[r2SCAN+rVV10] BaAg2Sb2 (P4/nmm): plasma frequency = 4.20 eV, square root of the mean-square Fermi velocity = 7.37 ×10⁵ m/s, product of electrical resistivity ρ and carrier mean free path λ = 22.2 ×10⁻¹⁶ Ω m², ω_p,min = 2.06 eV, ω_p,max = 4.93 eV, resistivity–mean free path product along the best axis = 16.7 ×10⁻¹⁶ Ω m²